Computed values

When ordered Si0.375Ge0.625 (P-43m, cubic) is calculated with GGA-PBEsol, the unit-cell volume is 172.9 Å³ and the number of atoms in the cell is 8.